DFT results

Calculations on SrFe3(P2O7)2 [P21/c] with r2SCAN+U yield an energy above hull of 0.0 meV/atom and a density of 3.83 g/cm³.

With r2SCAN+rVV10, we obtain for K3ErTm2Se6 [C2/m] (remark: 4f levels left out) an energy above hull of 0.0 meV/atom and a density of 5.48 g/cm³.

Calculations on triclinic Cs1 O18 P5 Ta2 [No. 2] with r2SCAN meta-GGA yield an energy above hull of 0.0 meV/atom, a cohesive energy of 5.84 eV/atom, a density of 3.85 g/cm³ and a formation energy with spin-orbit coupling of -2.584 eV/atom.

Calculations on tetragonal Ca2 Eu1 F8 Na1 [No. 139] with r2SCAN meta-GGA yield an energy above hull of 0.0 meV/atom, a cohesive energy of 5.17 eV/atom and a density of 4.16 g/cm³.